First-principles data

## Y6Bi5Se (C2/m, monoclinic)
r²SCAN+rVV10 results
Re(ε) at 633 nm: 11
Im(ε) at 633 nm: 12

## Mg2TiRh4Ga (P4/mmm, tetragonal)
r2SCAN results
Re(ε) at 633 nm: 4.2
Im(ε) at 633 nm: 20

## SrBi2 (P21/m, monoclinic)
r²SCAN+rVV10 results
Re(ε) at 633 nm: -1.6
Im(ε) at 633 nm: 22

## ScMg5Cu6 (Cmmm)
r2SCAN results
Re(ε) at 633 nm: -18
Im(ε) at 633 nm: 16